## monoclinic Pb₆S₅ (C2/m, monoclinic)
r2SCAN+rVV10 results
unit cell volume: 599.3 Å³
number of formula units Z: 2

## In2Ga3AlP6 (P3m1)
GFN1-xTB (tight binding) results
conventional cell volume (12 atoms): 280.0 Å³
volume per atom: 23.33 Å³

## rhombohedral CsInO₂ (R3̄m, rhombohedral)
PET-OMAD-S (machine-learned potential) results
unit cell volume (hexagonal axes, Z = 3): 199.8 Å³

## orthorhombic MnAl₆
DFT-r2SCAN results
unit-cell volume: 425.0 Å³
number of atoms in the cell: 28

## tetragonal Mn₂Au₃ (I4/mmm, tetragonal)
MACE-MPA-0 (machine-learned potential) results
cell volume: 170.5 Å³
number of atoms in the cell: 10

## orthorhombic La₃TiAl₂O₉ (Cmmm, orthorhombic)
SevenNet-0 (machine-learned potential) results
volume of the conventional unit cell (Z = 2): 346.4 Å³

## antifluorite dirhodium phosphide
DFT-PBEsol results
cell volume V: 165.0 Å³
number of formula units Z: 4

## Y2CuO2 (I4/mmm)
MACE-MPA-0 (machine-learned potential) results
conventional cell volume: 184.8 Å³
number of atoms in the cell: 10

## tetragonal BaZn₂Sn₂ (I4/mmm, tetragonal)
DFT-r2SCAN results
cell volume V: 254.6 Å³
number of formula units Z: 2

## trigonal Cs₂ZnSn (P3₁21, trigonal)
DFT-r2SCAN results
unit-cell volume (Z = 3): 541.3 Å³
volume per atom: 45.11 Å³

## trigonal Bi₂IrVTe₆ (P3, trigonal)
r2SCAN+rVV10 results
cell volume (Z = 8): 2398 Å³

## monoclinic C₁₆H₁₃ClO₂ (P2₁, monoclinic)
r2SCAN+rVV10 results
unit cell volume (Z = 2): 615.0 Å³

## Sc5Zr2B13 (Pm)
DFT-r2SCAN results
unit-cell volume (Z = 1): 214.2 Å³

## BaZn(CO3)2 (R-3c)
DFT-PBE results
conventional cell volume (hexagonal axes): 775.2 Å³
number of atoms in the cell: 60
volume per atom: 12.92 Å³

## orthorhombic Sr₂PdO₄ (Cmmm, orthorhombic)
DFT-PBEsol results
cell volume (Z = 2): 231.1 Å³
volume per atom: 16.50 Å³

## rhombohedral BePbAs₂ (R3m, rhombohedral)
DFT-PBEsol results
conventional cell volume (hexagonal axes, Z = 3): 277.5 Å³

## PbZnTe2 (R3m)
MACE-MPA-0 (machine-learned potential) results
volume of the unit cell (hexagonal axes, Z = 3): 452.4 Å³

## SnGe2SiO8 (Imm2)
DFT-PBEsol results
volume of the conventional unit cell: 233.1 Å³
number of formula units Z: 2

## trigonal Ge₅As₂Te₈ (P3̄m1, trigonal)
r2SCAN+rVV10 results
unit cell volume (15 atoms): 402.6 Å³

## orthorhombic LuAcS₃ (Pnma, orthorhombic)
DFT-PBEsol results
unit cell volume: 459.0 Å³
number of atoms in the cell: 20

## ThCr2Si2-type PrNi₂As₂ (I4/mmm, tetragonal)
DFT-r2SCAN results
volume of the unit cell (Z = 2): 168.3 Å³
volume per atom: 16.83 Å³

## MgCdZn8O10 (Cmmm)
DFT-HSE06 results
conventional cell volume (40 atoms): 407.7 Å³
volume per atom: 10.19 Å³

## monoclinic RuSbS (P2₁, monoclinic)
PET-OMAD-S (machine-learned potential) results
unit cell volume (Z = 4): 216.7 Å³

## hexagonal tantalum carbide (TaC) (P6₃/mmc, hexagonal)
DFT-PBE results
volume of the conventional unit cell (Z = 2): 52.25 Å³